DFT results

InGaN2 [P3m1] / GFN1-xTB (tight binding) / cell volume V: 179.5 Å³ / number of atoms in the cell: 12 / volume per atom: 14.96 Å³
BaSrCa2Zn2Te6 [Amm2] / MS-PBEl / cell volume V: 818.0 Å³ / number of formula units Z: 2
Ba₃CoO₆ [C2/m, monoclinic] / DFT (PBEsol) / cell volume V: 307.1 Å³ / number of formula units Z: 2
VCr3 [Immm] / DFT (PBEsol) / cell volume V: 92.14 Å³ / number of formula units Z: 2